Simulation summary

| Crystal | Symmetry | System | Functional | Remark | Result |
|---|---|---|---|---|---|
| rhombohedral FeLa$_{2}$LiO$_{6}$ | R-3 | - | r²SCAN+U | - | Li root mean square displacement (1D RMSD) at 298 K 0.102 Å; La root mean square displacement (1D RMSD) at 298 K 0.077 Å; Fe root mean square displacement (1D RMSD) at 298 K 0.059 Å; O root mean square displacement (1D RMSD) at 298 K 0.094 Å |
| orthorhombic-I HfO$_{2}$ | Pbca | native Hf interstitial | r²SCAN with HSE06 band edges | further charges may be stable | zero-phonon line for hole capture in charge state +3 3.64 eV; Franck–Condon shift for hole capture at charge +3 0.72 eV; mean phonon energy ħω for hole capture at q = +3 70 meV; classical energy barrier for hole capture by multiphonon emission at charge +3 2.94 eV; PL peak position for radiative hole capture by the +3 charge state 2.91 eV; emission linewidth at 300 K for hole capture by the +3 charge state 0.57 eV |
| glassy Hf$_{16.3}$Al$_{10.8}$Si$_{6.3}$Zr$_{3.7}$O$_{50.9}$N$_{11.9}$ | - | - | r²SCAN+rVV10 | a learned potential made the glass | ρ 6.282 g/cm3; Young's modulus of elasticity 135.703 GPa; average coordination number of the cations 5.218; mean bond distance 1.987 Å; per-atom formation energy -3.026 eV/atom |
| trigonal CN$_{2}$O$_{2}$Y$_{2}$ | P-3m1 | N–O antisite pair, charge: 0 | r²SCAN | - | antisite pair formation energy (nearby sites) 3.19 eV |
| hexagonal Br$_{3}$F$_{5}$Pu$_{3}$ | P-62m | - | r²SCAN+U | - | calculated E$_{g}$ (with SOC) 0.00 eV |
| trigonal Cl$_{3}$Ge$_{2}$La$_{4}$ | P-3m1 | - | linear response in r²SCAN | - | λ 0.30 |
| monoclinic As$_{3}$NSn$_{2}$Zn$_{2}$ | C2 | - | r²SCAN + spin-orbit coupling | The undoped crystal's own electrons and holes change the coefficient by 10 μV/K or more up to 10¹⁹ per cm³ at 300 K, up to 10²⁰ at 600 K and up to 10²⁰ at 900 K, and the second set's often at heavier doping and lower temperature too. Those values, of which some even have their sign reversed, hang on the gap, and on giving electrons and holes the same relaxation time. r2SCAN usually makes a gap too narrow. HSE06 gives these bands a gap of 0.27 eV | undoped Seebeck coefficient at 300 K -51 uV/K; undoped Seebeck coefficient at 600 K -44 uV/K; undoped Seebeck coefficient at 900 K -49 uV/K |
| L12 IrMn$_{3}$ | Pm-3m | at 300 kelvin | r²SCAN | These force constants put the top of the spectrum at 283 cm⁻¹, where frozen waves give 303, so the fit is doubtful | median mean free path Λ of thermal energy carriers 18 nm; median v$_{g}$ of heat-carrying phonons 2.3 km/s; median relaxation time of heat-carrying phonons 7.7 ps |
| monoclinic F$_{10}$SrZr$_{2}$ | C2/c | - | r²SCAN | - | conduction-band effective mass at 7° from the a axis 2.0 m₀; electron effective mass at 7° from the normal to the ab plane 4.7 m₀ |
| tetragonal Br$_{2}$Cl$_{2}$MgNa$_{2}$ | I4/mmm | - | PBEsol | - | conduction-band effective mass 0.33 m₀ |
| tetragonal F$_{2}$O$_{3}$Sr$_{2}$Ti | P4/nmm | Ti vacancy, in the growth limit that most favours this defect | r²SCAN with HSE06 band edges | - | formation energy at the VBM for charge state +2 3.56 eV; formation energy at the VBM for charge state +1 4.04 eV; formation energy at the VBM for charge state 0 4.70 eV; formation energy at the VBM for charge state -1 6.03 eV; formation energy at the VBM for charge state -2 7.64 eV; formation energy at the VBM for charge state -3 9.77 eV |
| cubic Hg$_{4}$Ni | Im-3m | - | r²SCAN | - | plasma frequency 3.85 eV; r.m.s. Fermi speed 7.29 ×10⁵ m/s; ρ$_{0λ}$ product 25.0 ×10⁻¹⁶ Ω m² |
| Ag2Te2O5 | Ima2 | - | r²SCAN+rVV10 | - | calculated band gap 2.17 eV |
| P-6m2 WC(10-10) on P41212 TeO2(100), fit 3 | - | - | r²SCAN+rVV10 | this method failed a lab check: work of separation | ideal work of separation (W$_{sep}$) 0.286 J/m2 |
| amorphous Sn68Al18In14 oxide | - | - | r²SCAN with HSE06's shift | a learned potential made the glass | refractive index at a wavelength of 633 nm 2.024 |
| R-3c Al2O3(01-12) on P-4m2 HgCdTe2(100) [zincblende (110)] | - | - | r²SCAN+rVV10 | - | ideal work of separation (W$_{sep}$) 0.539 J/m2; shortest interatomic distance across the interface 2.37 Å; interface dipole potential step ΔV -0.0690 eV |